Simulation summary

AlP1−xSbx (x = 0.1875)/AlxGa1−xAs (x = 0.875) heterostructure on GaAs(001) | HSE06 with spin–orbit coupling | VBM of AlP0.8125Sb0.1875 relative to Al0.875Ga0.125As: 0.047 eV | computed bandgap of AlP0.8125Sb0.1875: 1.522 eV | computed bandgap of Al0.875Ga0.125As: 1.965 eV
β-(InxGa1−x)2O3 (x = 0.125)/β-Al0.25In0.5Ga1.25O3 heterostructure on β-In0.25Ga1.75O3(−201) | a dielectric-dependent hybrid with spin–orbit coupling (remark: this method failed a lab check: barrier for holes) | VBM of β-In0.25Ga1.75O3 relative to β-Al0.25In0.5Ga1.25O3: -0.214 eV
GaN/AlxGa1−xN (x = 0.4375) heterostructure on GaN(10−10) | HSE06 with spin–orbit coupling (remark: this method failed a lab check: barrier for holes) | VBM of GaN relative to Al0.4375Ga0.5625N: 0.264 eV
Ge/ZnSe heterostructure on Ge(110) | HSE06 with spin–orbit coupling | VBM of Ge relative to ZnSe: 1.55 eV | computed bandgap of Ge: 0.716 eV | computed bandgap of ZnSe: 2.32 eV [expt.: the interface of Ge with ZnSe: valence band offset 1.4 eV (Ge's edge is the higher, Ge overlayer on f substrate, photoemission)]
SrSnO3/PbHfO3 heterostructure on LaInO3(001) | a dielectric-dependent hybrid with spin–orbit coupling | VBM of SrSnO3 relative to PbHfO3: -1.371 eV | computed bandgap of SrSnO3: 3.935 eV | computed bandgap of PbHfO3: 3.333 eV
Ba0.5Sr0.5Sn0.25Ti0.75O3/CaxPb1−xSnO3 (x = 0.5) heterostructure on Ba0.5Sr0.5Sn0.25Ti0.75O3(001) | a dielectric-dependent hybrid with spin–orbit coupling | VBM of Ba0.5Sr0.5Sn0.25Ti0.75O3 relative to Ca0.5Pb0.5SnO3: -0.763 eV | computed bandgap of Ba0.5Sr0.5Sn0.25Ti0.75O3: 3.589 eV | computed bandgap of Ca0.5Pb0.5SnO3: 3.393 eV
Ge/InxGa1−xAs (x = 0.25) heterostructure on Ge(110) | HSE06 with spin–orbit coupling | VBM of Ge relative to In0.25Ga0.75As: 0.430 eV | computed bandgap of Ge: 0.716 eV | computed bandgap of In0.25Ga0.75As: 0.977 eV
BiAlO3/NaxAg1−xSbO3 (x = 0.5) heterostructure on Na0.5Ag0.5SbO3(001) | a dielectric-dependent hybrid with spin–orbit coupling | VBM of BiAlO3 relative to Na0.5Ag0.5SbO3: -0.137 eV | computed bandgap of BiAlO3: 2.872 eV | computed bandgap of Na0.5Ag0.5SbO3: 1.638 eV
Hg0.125Zn0.8125Mg0.0625Te/GaSb heterostructure on GaSb(110) | HSE06 with spin–orbit coupling | VBM of Hg0.125Zn0.8125Mg0.0625Te relative to GaSb: -0.653 eV | computed bandgap of Hg0.125Zn0.8125Mg0.0625Te: 1.62 eV | computed bandgap of GaSb: 0.593 eV
BaSnO3/LaxBi1−xScO3 (x = 0.5) heterostructure on BaSnO3(001) | a dielectric-dependent hybrid with spin–orbit coupling | VBM of BaSnO3 relative to La0.5Bi0.5ScO3: -1.419 eV | computed bandgap of BaSnO3: 3.031 eV | computed bandgap of La0.5Bi0.5ScO3: 3.858 eV
InxGa1−xAs (x = 0.1875)/Ge1−xSnx (x = 0.03125) heterostructure on Ge(110) | HSE06 with spin–orbit coupling | VBM of In0.1875Ga0.8125As relative to Ge0.96875Sn0.03125: -0.534 eV | computed bandgap of In0.1875Ga0.8125As: 1.057 eV | computed bandgap of Ge0.96875Sn0.03125: 0.579 eV
Ba0.5Pb0.5TiO3/KNbO3 on KNbO3(001) | a dielectric-dependent hybrid with spin–orbit coupling | VBM of Ba0.5Pb0.5TiO3 relative to KNbO3: 0.678 eV | computed bandgap of Ba0.5Pb0.5TiO3: 2.592 eV | computed bandgap of KNbO3: 2.889 eV
AlP1−xSbx (x = 0.1875)/AlAs1−xPx (x = 0.125) heterostructure on GaAs(001) | HSE06 with spin–orbit coupling | VBM of AlP0.8125Sb0.1875 relative to AlAs0.875P0.125: 0.178 eV | computed bandgap of AlP0.8125Sb0.1875: 1.522 eV | computed bandgap of AlAs0.875P0.125: 1.974 eV
YScO3/KxNa1−xNbO3 (x = 0.5) heterostructure on SrTiO3(001) | a dielectric-dependent hybrid with spin–orbit coupling | VBM of YScO3 relative to K0.5Na0.5NbO3: -0.044 eV | computed bandgap of YScO3: 6.835 eV | computed bandgap of K0.5Na0.5NbO3: 3.110 eV
β-AlInxGa1−xO3 (x = 0.25)/β-(AlxGa1−x)2O3 (x = 0.25) heterostructure on β-Ga2O3(010) | a dielectric-dependent hybrid with spin–orbit coupling (remark: this method failed a lab check: barrier for holes) | VBM of β-AlIn0.25Ga0.75O3 relative to β-Al0.5Ga1.5O3: -0.142 eV
Si0.03125Ge0.96875/MgS on Si0.03125Ge0.96875(110) | HSE06 with spin–orbit coupling | VBM of Si0.03125Ge0.96875 relative to MgS: 3.32 eV | computed bandgap of Si0.03125Ge0.96875: 0.745 eV | computed bandgap of MgS: 4.55 eV